Computed values

r²SCAN run on MgZn11Ga (C2/m) finished: perceptual lightness L* = 93, CIE a* = 0.00, CIE b* = 0.00, C*ab = 0.00